DFT results

- grattarolaite (Fe3O7P): PBEsol (remark: not the ground state) calculated gap between filled and empty levels 0.136 eV
- Sb2VO5 [P-1], Bi substituting for Sb, 1 in 8: HSE06 calculated gap between filled and empty levels 3.258 eV, net spin moment of the cell 0.000 μB, largest spin moment on one atom 1.014 μB